Simulation summary

Sc6In2ON [P4/mmm] by MS1 => cell volume V (10 atoms) 178.7 Å³
calcium chromium fluoride (CaCrF6) [R-3] by SevenNet-0 (machine-learned potential) => cell volume V (hexagonal axes) 415.9 Å³, number of atoms in the cell 24, volume per atom 17.33 Å³